{"compound": "monoclinic Sc2OSe2", "space_group": "C2/m", "method": "r²SCAN+rVV10, harmonic", "r2SCAN ratio of the top to the bottom of the first phonon gap (1 if gapless)": 1.06, "zero-point energy (r2SCAN) [meV atom⁻¹]": 43.0, "phonon entropy at 298 K calculated with r2SCAN [J/(mol K)]": 136.0}
{"compound": "zinc-blende AlAs", "space_group": "F-43m", "lab value": "standard entropy 60.2 J/(mol K) (cubic, 298 K)", "method": "r²SCAN, harmonic", "r2SCAN ratio of the top to the bottom of the first phonon gap (1 if gapless)": 1.51, "zero-point energy (r2SCAN) [meV atom⁻¹]": 44.6, "phonon entropy at 298 K calculated with r2SCAN [J/(mol K)]": 53.0}
{"compound": "hexagonal Be4Hf3LuGe3Si", "space_group": "P-6m2", "method": "r²SCAN, harmonic", "r2SCAN ratio of the top to the bottom of the first phonon gap (1 if gapless)": 1.12, "zero-point energy (r2SCAN) [meV atom⁻¹]": 54.5, "phonon entropy at 298 K calculated with r2SCAN [J/(mol K)]": 296}
{"compound": "rhombohedral NiTlAsO4", "space_group": "R-3", "method": "harmonic phonons (r²SCAN, with PBEsol+U's Born charges)", "r2SCAN ratio of the top to the bottom of the first phonon gap (1 if gapless)": 1.2, "zero-point energy (r2SCAN) [meV atom⁻¹]": 62.9, "phonon entropy at 298 K calculated with r2SCAN [J/(mol K)]": 175.0, "harmonic heat capacity CV at 298 K (r2SCAN) [J/(mol K)]": 135.1}